Calculated properties

Mg2AgF5 (space group Cmcm) by DFT-LDA → unit cell volume 387.6 Å³, number of atoms in the cell 32
Rb2SrCdCl6 (space group Fm-3m) by MACE-MPA-0 (machine-learned potential) → cell volume 1316 Å³, number of formula units Z 4
ZnCd3SeTe3 (space group R3m) by PET-OMAD-S (machine-learned potential) → unit cell volume (hexagonal axes) 748.6 Å³, number of atoms in the cell 24
Zr4Ir4Cu4Al3Ga (space group P-43m) by DFT (PBEsol) → unit cell volume (16 atoms) 244.9 Å³
La8Rh3Co2C12 (space group C2/m) by DFT (PBE) → unit cell volume (Z = 2) 839.5 Å³, volume per atom 16.79 Å³
(H3O)HSO4 (space group P1) by r2SCANh → unit cell volume (Z = 1) 122.1 Å³
K2TiF6 (space group P-3m1) by DFT (PBE) → cell volume 139.7 Å³, number of formula units Z 1
BaCaZr2O6 (space group Imm2) by MACE-MPA-0 (machine-learned potential) → cell volume V (20 atoms) 289.9 Å³
KSiF5 (space group R3m) by r2SCAN meta-GGA → conventional cell volume (hexagonal axes) 773.2 Å³, number of formula units Z 6
zinc-blende GeC (space group F-43m) by revPBE+D3(BJ) → cell volume 94.71 Å³, number of atoms in the cell 8, volume per atom 11.84 Å³
rhombohedral CdTiO3 by r2SCAN meta-GGA → unit cell volume (hexagonal axes) 357.5 Å³, number of atoms in the cell 30
SrZnCl4 (space group I41/a) by rev-vdW-DF2 → cell volume V 604.3 Å³, number of formula units Z 4, volume per atom 25.18 Å³
Sc4Pd3Ge (space group R-3m) by r2SCAN meta-GGA → conventional cell volume (hexagonal axes) 434.4 Å³, number of atoms in the cell 24
CaAu5 (space group F-43m) by DFT (PBEsol) → unit cell volume 466.3 Å³, number of atoms in the cell 24
Ti3Ta5C4 (space group P3m1) by DFT (PBE) → cell volume V 161.9 Å³, number of formula units Z 1
AgAl5 (space group P2/m) by PET-OMat-S (machine-learned potential) → unit cell volume 100.1 Å³, number of atoms in the cell 6
TiTaNbMo6 (space group P312) by r2SCAN meta-GGA → cell volume V 145.5 Å³, number of formula units Z 1
ScPt2Ag (space group P4/mmm) by r2SCAN+rVV10 → conventional cell volume 64.38 Å³, number of formula units Z 1, volume per atom 16.10 Å³
Hf2Zr6ON (space group Fm-3m) by SCAN → unit cell volume 741.3 Å³, number of formula units Z 4
Sc2HfRh3 (space group P4/mmm) by r2SCAN meta-GGA → unit cell volume 101.3 Å³, number of formula units Z 1
AgPd6Se8 (space group R-3) by r2SCAN meta-GGA → unit cell volume (hexagonal axes, 45 atoms) 941.4 Å³
Nb4Se3S (space group P-6m2) by DFT (PBEsol) → cell volume 135.1 Å³, number of formula units Z 1
NaTl2RuCl6 (space group Fm-3m) by r2SCAN+rVV10 → volume of the conventional unit cell 994.8 Å³, number of atoms in the cell 40
Ti5TaCo6 (space group Cmmm) by r2SCAN meta-GGA → unit cell volume (Z = 2) 324.6 Å³, volume per atom 13.52 Å³
PtSb32O47 (space group P1) by r2SCANh → conventional cell volume (80 atoms) 1384 Å³, volume per atom 17.30 Å³
double perovskite Gd2MnNiO6 by PBE+U → unit-cell volume 229.4 Å³, number of formula units Z 2, volume per atom 11.47 Å³
LiH3SO (space group C2/m) by HSE06+D3 → cell volume (Z = 4) 274.4 Å³, volume per atom 11.43 Å³
L12 HfIr3 by r2SCAN+rVV10 → unit-cell volume 60.94 Å³, number of formula units Z 1, volume per atom 15.24 Å³
Na2FeO2F (space group P-3m1) by PBE+U → volume of the unit cell (12 atoms) 136.8 Å³, volume per atom 11.40 Å³
Cd3Hg3Se2Te4 (space group C222) by DFT (PBEsol) → cell volume V 775.4 Å³, number of formula units Z 2, volume per atom 32.31 Å³
InBiGe2P4 (space group I-4) by DFT (PBE) → unit cell volume 390.3 Å³, number of atoms in the cell 16, volume per atom 24.39 Å³
VNb2GeSi5 (space group I4mm) by DFT-LDA → cell volume 252.3 Å³, number of atoms in the cell 18